InLiTe2 (space group P-3m1, #164) | DFT (LDA) | unit cell volume (4 atoms): 101.1 Å³